First-principles data

- tetragonal V5Ge3 (I4/mcm): r²SCAN, for its lowest face surface energy 1.79 J/m², work function 4.25 eV